Simulation summary

According to r2SCAN shifted to the HSE06 gap, Pr2S5Sn in Pbam has a refractive index along the a axis at 589 nm of 3.23, a n (E ∥ b, λ = 589 nm) of 3.03 and a nc(589 nm) of 3.05.

At the r2SCAN+rVV10 level, a C12H6Br2Cu2FeN8(001) slab in C2/c (terminated by H over H) shows an isotropic part of the surface stress tensor (positive for tension) of -0.4 N/m.

According to DFT (r2SCAN), Hf2Zr3Rh3 in Immm has a volume-normalised absorption cross-section of a small spherical particle in water over 400–700 nm of 17 μm²/μm³ and a volume-normalised absorption cross-section of a small spherical particle in water over 700–1350 nm of 4.2 μm²/μm³.

According to hybrid DFT (HSE06), Ce3N2Sb2 in C2/m has a computed smallest direct gap of 0.58 eV, a computed band gap with SOC of 0.28 eV and a computed smallest same-k valence-to-conduction gap with SOC of 0.44 eV.

According to hybrid DFT (HSE06), Mo2O6W in P42/mnm has a max. abs. magnetic moment per Mo atom (within atomic spheres) of 1.61 μ_B.

At the hybrid DFT (HSE06) level, Rb2SSe2Zn2 in C2/m shows a computed bandgap of 2.79 eV.

At the HSE06 + SOC level, hole transport in Be2CuGaSe4 in I-42m shows a max. power factor/τ (T = 300 K) of 9.1 ×10¹⁰ W/(m K² s), a max. power factor/τ (T = 600 K) of 34 ×10¹⁰ W/(m K² s) and a max. power factor/τ (T = 900 K) of 64 ×10¹⁰ W/(m K² s).

At the DFT (r2SCAN) level, RhSrZn4 in Pmma shows a computed bandgap of 0.00 eV.

At the r2SCAN+rVV10 level, Ga2SSeTe in Cc shows a mean atoms-in-molecules (AIM) charge on Ga of 1.02 e, a mean atoms-in-molecules (AIM) charge on Te of -0.42 e, a mean atoms-in-molecules (AIM) charge on Se of -0.73 e and a mean atoms-in-molecules (AIM) charge on S of -0.90 e.

At the HSE06 + SOC level, the junction between Ge0.59375Si0.40625 and Ge0.03125Si0.96875, (001) orientation, at the in-plane lattice constant of Si0.25Ge0.75 shows a CBO (Ge0.03125Si0.96875 − Ge0.59375Si0.40625) of -0.505 eV, a VBO (Ge0.59375Si0.40625 − Ge0.03125Si0.96875) of 0.275 eV, a computed band gap Eg of Ge0.59375Si0.40625 of 0.860 eV and a computed band gap Eg of Ge0.03125Si0.96875 of 0.629 eV.

At the r2SCAN+rVV10 level, CsBi2CuS4 in Cmc21 shows an avg. Bader vol. (Cs) of 34.6 Å³, an avg. Bader vol. (Bi) of 22.6 Å³, an avg. Bader vol. (Cu) of 14.0 Å³ and an avg. Bader vol. (S) of 28.3 Å³.

At the DFT (r2SCAN) level, Ga2In2Mg3 in C2/m shows a mean atoms-in-molecules (AIM) charge on Mg of 1.40 e, a mean atoms-in-molecules (AIM) charge on In of -0.64 e and a mean atoms-in-molecules (AIM) charge on Ga of -1.46 e.

According to optB88-vdW, Br4InOW in C2/m ((100) in-plane biaxial strain of -3%) has a DOS within ~0.2 eV of EF of 0.790 states/eV per atom.

At the DFT (r2SCAN) level, Ba2BrGdO3 in P4/nmm shows a VB1–VB2 splitting in the spin channel of the VBM of 0.00 eV.

At the DFT (r2SCAN) level, Ag3Ba2Pd in Fmmm shows an imaginary part of the interband dielectric function at 3 eV of 7.3 and an imaginary part of the interband dielectric function at 5 eV of 3.5.

According to r2SCANh, Ba2CdO6Se in Fm-3m has a V/N of 13.6 Å³/atom.